DFT-r2SCAN run on Cu-Ag compound Cu₂Ag₅ (C2/m) finished: partial DOS of Cu 3d states at EF per eV and Cu atom = 0.088, partial DOS of Ag 4d states at EF per eV and Ag atom = 0.041
DFT-r2SCAN run on Ba-Au-Zn compound Ba₂AuZn₅ (Cmcm) finished: barium 5p occupation number per atom = 6.0, barium 5p band centre (filled states only, Fermi level at zero) = -13.76 eV, gold 5d occupation number per atom = 9.8, gold 5d band centre (filled states only, Fermi level at zero) = -4.55 eV, zinc 3d occupation number per atom = 10, zinc 3d band centre (filled states only, Fermi level at zero) = -7.37 eV
DFT-r2SCAN run on Ba2CaPbS4 (P2/m) finished: minimum optical phonon frequency ω_min at the Γ point (imaginary modes negative) = 42.41 1/cm, mean clamped-ion dielectric constant = 5.566, orientationally averaged refractive index in the long-wavelength limit = 2.359
r²SCAN+U run on potassium manganate (Pnma) (remark: without LO-TO splitting) finished: highest-frequency Γ mode without LO–TO splitting = 950 1/cm
DFT-r2SCAN run on La3Ni3Al (Cmcm) (remark: metallic, and in good metals electrons carry most of the heat) finished: Pugh's ratio B/G = 8.54, longitudinal acoustic velocity = 3.28 km s⁻¹, shear sound velocity = 1.04 km s⁻¹, vm = 1.19 km s⁻¹, Debye temp. = 127 K, minimal lattice thermal conductivity (k_min) = 0.39 W m-1 K-1
DFT-r2SCAN run on Ta-Ni-Pt compound TaNiPt₄ (Cmmm) finished: unscreened plasma frequency = 4.68 eV, RMS Fermi velocity = 4.39 ×10⁵ m/s, product of electrical resistivity ρ and carrier mean free path λ = 11.5 ×10⁻¹⁶ Ω m², min. plasma freq. = 3.22 eV, largest intraband plasma frequency = 5.40 eV, product of bulk resistivity and mean free path (ρ0λ) along the optimal axis = 8.87 ×10⁻¹⁶ Ω m²
r²SCAN with the coupling to phonons run on Ga-Al compound Ga₃Al₄ (R3̄m), spin-orbit: if heavy finished: Sommerfeld coefficient γ (r2SCAN, SOC-corrected where applicable) = 10.00 mJ/(mol K²)
DFT-r2SCAN run on Bi₂O₃(SeO₄) (P1) finished: Pugh's ratio B/G = 1.90, longitudinal acoustic velocity = 3.47 km s⁻¹, shear sound velocity = 1.93 km s⁻¹, vm = 2.15 km s⁻¹, Debye temp. = 261 K, minimal lattice thermal conductivity (k_min) = 0.68 W m-1 K-1
DFT-r2SCAN run on YWN₃ (yttrium tungsten nitride) (C2/c), at T = 600 K finished: median MFP of heat-carrying phonons = 18 nm, median phonon group velocity (heat-carrying modes) = 2.6 km s⁻¹, median lifetime of the phonons responsible for heat conduction = 6.5 ps
r²SCAN+rVV10 run on RbMnAs (P4/nmm) finished: rms vibrational amplitude of rubidium in the c direction at 298 K = 0.126 Å, rms vibrational amplitude of rubidium in a direction perpendicular to c at 298 K = 0.127 Å, rms vibrational amplitude of manganese in the c direction at 298 K = 0.108 Å, rms vibrational amplitude of manganese in a direction perpendicular to c at 298 K = 0.099 Å, rms vibrational amplitude of arsenic in the c direction at 298 K = 0.108 Å, rms vibrational amplitude of arsenic in a direction perpendicular to c at 298 K = 0.095 Å
r²SCAN with HSE06 band edges run on α-zinc pyrovanadate, vanadium vacancy (remark: further charges may be stable) finished: trap level Et − Ev (-2/-3) = 3.13 eV, trap depth Ec − Et (-2/-3) = 0.90 eV, trap level Et − Ev (-3/-5) = 3.55 eV, trap depth Ec − Et (-3/-5) = 0.49 eV
DFT-r2SCAN run on Cu₂ZnSiTe₂S₂ (C2) finished: fixed-lattice dE_VBM/dT at room temperature = 0.03 meV/K, VBM ZPR (fixed lattice) = 16 meV, fixed-lattice ΔE_VBM(300 K) = 19 meV
DFT-r2SCAN run on Zr2Al3Si2 (C2/m) finished: unscreened plasma frequency = 4.33 eV, RMS Fermi velocity = 5.66 ×10⁵ m/s, product of electrical resistivity ρ and carrier mean free path λ = 15.9 ×10⁻¹⁶ Ω m², min. plasma freq. = 4.00 eV, largest intraband plasma frequency = 4.56 eV, product of bulk resistivity and mean free path (ρ0λ) along the optimal axis = 14.5 ×10⁻¹⁶ Ω m²
DFT-r2SCAN run on Hf-Nb-Mo compound HfNbMo (I4mm) finished: calculated fundamental gap including spin–orbit effects = 0.00 eV
DFT-PBEsol run on inverse Heusler Fe2CoSi (F-43m), +0.75% biaxial strain in the (001) plane (remark: without LO-TO splitting) finished: highest-frequency Γ mode without LO–TO splitting = 339 1/cm
r²SCAN+rVV10 run on Au₂AsTe (Cm) finished: mean Bader atomic volume of gold = 22.5 Å³, mean Bader atomic volume of arsenic = 21.1 Å³, mean Bader atomic volume of tellurium = 27.9 Å³